tetragonal iron platinum (001)/cubic copper tantalum sulfide (100) Schottky contact
functional: r²SCAN+rVV10 with HSE06 band edges
remark: this method failed a lab check: a barrier's change between two metals on one substrate
n-type SBH: 1.06 eV
p-type SBH: 1.79 eV

RbZnBe3F9 (space group P-6c2), Al-on-Be substitution (Al_Be)
functional: r²SCAN with HSE06 band edges
0–0 transition energy for hole capture starting from charge state -1: 6.08 eV
structural relaxation energy after a defect of charge -1 captures a hole: 2.31 eV
luminescence peak if a centre of charge -1 captures a hole radiatively: 3.77 eV
PL band width W(300 K) for hole capture by the -1 state: 0.94 eV

Ba5Pa4O15 (space group P-3c1)
functional: r2SCAN
net spin moment: 0.00 μB per atom

Tl2CdMnF6 (space group Fm-3m)
functional: r²SCAN+U
d_NN(Mn–F): 2.10 Å
d_NN(Cd–F): 2.22 Å
d_NN(Tl–F): 3.06 Å

LaZnGe (space group P63/mmc)
functional: r2SCAN
mean formation energy of a set of vacancies: 1.86 eV

Li3Cu2HP4O14 (space group P-1)
functional: r²SCAN+U
Cu 3d orbital occupancy per atom: 9.2
Cu 3d-band center vs. VBM (occupied states): -3.14 eV
H 1s orbital occupancy per atom: 0.4
H 1s-band center vs. VBM (occupied states): -7.56 eV
P 3p orbital occupancy per atom: 1.1
P 3p-band center vs. VBM (occupied states): -5.29 eV

La2Rh3CuGe4 (space group P-4m2)
functional: r2SCAN
volume: 18.6 Å^3/atom

AgHgTeI (space group R3m)
functional: HSE06
calculated smallest direct band-gap energy E_g,dir: 0.68 eV
calculated band gap with SOC: 0.39 eV
calculated spin-orbit-corrected direct band-gap energy: 0.39 eV

Ge(SO4)2 (space group C2/c)
functional: r²SCAN and r²SCAN+rVV10
ε_s: 4.4

TiW2Mn2 (space group R-3m)
functional: r2SCAN
E_form: 0.16 eV per atom

C18H24FeN14O6 (space group R-3)
functional: r²SCAN+rVV10
d_NN(N–H): 1.03 Å
d_NN(C–H): 1.08 Å
d_NN(O–N): 1.25 Å
d_NN(C–N): 1.33 Å
d_NN(Fe–N): 1.99 Å

Ni3Ti-type TiPt3, positive charge carriers (holes)
functional: r²SCAN+SOC
remark: The undoped crystal's own electrons and holes change the coefficient by 10 μV/K or more up to 10²¹ per cm³ at 300 K, up to 10²¹ at 600 K and up to 10²¹ at 900 K, and the second set's often at heavier doping and lower temperature too. Those values, of which some even have their sign reversed, hang on the overlap, and on giving electrons and holes the same relaxation time. HSE06 gives these bands no gap
peak τ-scaled power factor σS²/τ at room temperature: 16 ×10¹⁰ W/(m K² s)
peak τ-scaled power factor σS²/τ at 600 K: 25 ×10¹⁰ W/(m K² s)
peak τ-scaled power factor σS²/τ at 900 K: 31 ×10¹⁰ W/(m K² s)

ordered TiTa0.5Nb0.5 (space group F-43m)
functional: r2SCAN
spectral reflectance R(λ) at 450 nm: 47 %
spectral reflectance R(λ) at 550 nm: 46 %
spectral reflectance R(λ) at 633 nm: 49 %
spectral reflectance R(λ) at 650 nm: 51 %

Ta4Rh3Au5 (space group Cm)
functional: LDA
calculated E_g: 0.00 eV

strontium hexaferrite (SrFe12O19), neutral O monovacancy (V_O) (site 5 of 5), 64-atom cell, μ_i = μ_i(pure element)
functional: BEEF-vdW
remark: doubtful: it includes the strain energy of another functional's geometry
energy of formation: 2.48 eV

BaBe2As2 (space group I4/mmm)
functional: r²SCAN shifted to the HSE06 gap
n_o(589 nm): 3.18
refractive index at 589 nm for light polarized along c: 3.51

Cs2PO3F (space group Pnma)
functional: r2SCAN
rms displacement u_rms of Cs along [100] at T = 298 K: 0.150 Å
Cs rms displacement from equilibrium along b, ⟨u_b²⟩^(1/2), at 298 K: 0.154 Å
rms displacement of Cs along c at 298 K: 0.145 Å
rms displacement u_rms of P along [100] at T = 298 K: 0.123 Å
P rms displacement from equilibrium along b, ⟨u_b²⟩^(1/2), at 298 K: 0.126 Å
rms displacement of P along c at 298 K: 0.121 Å

Er3Si5/gallium phosphide (100)
functional: r²SCAN with HSE06 band edges
remark: this method failed a lab check: a barrier's change between two contacts on one III–V crystal; this method failed a lab check: a barrier's change between two nitrides or other such compounds on Si or Ge; 4f levels left out
n-type SBH: 0.70 eV
p-type SBH: 1.53 eV

Nb3CrFe8 (space group R3m)
functional: r2SCAN
E_form: 0.02 eV per atom

C14H11N3S (space group C2)
functional: r²SCAN+rVV10
VB1–VB2 splitting: 0.16 eV

Sc3AlO6 (space group Cmc21)
functional: r2SCAN
volume: 10.9 Å^3/atom

AlBN2 (space group Pmc21), pressurized to 6 GPa
functional: M05
calculated E_g: 6.52 eV

monolayer ZrSe3 on PdTe2
functional: r²SCAN+rVV10
rigid work of separation: 0.289 J m-2
out-of-plane spacing between the 2D layer and the electrode: 3.457 Å
WF of the contact: 4.800 eV
E_vac(with sheet) − E_vac(without sheet): 0.143 eV

In2GeSe5 (space group Cmc21)
functional: r²SCAN+rVV10
volume: 28.1 Å^3/atom